Simulation summary

At the r²SCAN level, BaRhIn3 (Pnma) shows a 5p-projected electron count per In site in the occupied bands of 2.2 and an occupied In 5p band center relative to the Fermi level of -2.65 eV.

At the r²SCAN level, Li2PmSmSe4 (P2/m) shows a nearest-neighbour Li–Se distance of 2.87 Å, a nearest-neighbour Sm–Se distance of 2.92 Å and a nearest-neighbour Pm–Se distance of 2.93 Å.

According to r²SCAN, Sc3GaO6 (R-3) has a highest directional κ_L at room temperature (r2SCAN) of 13.08 W/m·K.

According to r²SCAN, EuZr4(PO4)6 (R-3) has a europium electric field gradient (V_zz) of -25.3 ×10²¹ V/m², an asymmetry parameter η of the Eu EFG tensor of 0.00, a size of the Eu NMR quadrupolar coupling C_Q of 552 MHz, a highest-frequency Eu NQR line of 166 MHz, a phosphorus electric field gradient (V_zz) of 0.84 ×10²¹ V/m² and an asymmetry parameter η of the P EFG tensor of 0.78.

According to r²SCAN, Rb4NpPu3O8 (R-3m) has an n-type DOS effective mass of 19 m_e, a 300 K effective density of conduction-band states N_C of 2e+21 per cm³, a spacing of the two lowest conduction bands in the spin channel of the CBM of 0.00 eV, a hole effective mass m_h* of 17 m_e, a density of states effective mass of holes of 20 m_e and an effective DOS N_v (T = 300 K) of 2.2e+21 per cm³.

At the GGA-PBEsol level, a (11-20) slab of Zr3NbC2N2 (R-3m) (6.4 Å thick film) shows a theoretical band-gap energy of 0.00 eV.

At the r²SCAN level, Fe2ZrO5 (C2/c) shows a maximum local moment m_max of 3.71 μ_B, a saturation magnetic polarisation J_s of 0.00 T and a magnetic energy difference ΔE = E_other − E_FM (lowest-energy other order) of -241 meV per magnetic atom.

According to r²SCAN, YZr4N6 (Cmcm) has a theoretical band-gap energy of 0.00 eV.

According to MGGAC, HfS2Br2 (C2/m) (+1.5% (001) biaxial strain) has a theoretical lowest direct band-gap energy E_dir of 2.157 eV.

According to HSE, a (111) slab of NbFeSb half-Heusler (terminated by Nb over Fe, from the bulk band edges) has an E_vac − E_CBM of 2.61 eV.

At the LDA level, BeCdSnSiP4 (I-4) (remark: doubtful: it includes the strain energy of another functional's geometry) shows a heat of formation of -0.16 eV per atom.

At the r²SCAN level, Ge3O5 (Pmn21) shows a theoretical minimum direct band gap of 2.72 eV.

At the HSE level, LaRu (P6_3/mmc) shows a mean magnitude of the group velocity on the Fermi surface of 7.800 10⁵ m/s, a G_Hill of 26.32 GPa, a Young's modulus (Voigt–Reuss–Hill average) of 72.07 GPa, an elastic constant C11 of 116.8 GPa, an elastic constant C12 of 74.35 GPa and an elastic constant C13 of 58.03 GPa.

According to r²SCAN, SbO2F (Cc) (remark: signs depend on the cell's orientation) has a piezoelectric strain constant d11 of 1.0 pC/N, a piezoelectric strain constant d12 of -0.1 pC/N, a piezoelectric strain constant d13 of -0.3 pC/N, a piezoelectric strain constant d15 of -2.6 pC/N, a piezoelectric strain constant d24 of 2.7 pC/N and a piezoelectric strain constant d26 of 5.0 pC/N.

According to r2SCAN+rVV10, Cmcm CaPtO3(010) on Pnma LaScO3(111) has a smallest cross-interface atomic separation of 2.18 Å and an interface dipole potential step ΔV of -1.58 eV.

According to r2SCAN with HSE06 band edges, a HfAl3/GaAs(100) stack (remark: this method failed its lab check) has an n-type Schottky barrier of 0.18 eV and a p-type Schottky barrier of 1.05 eV.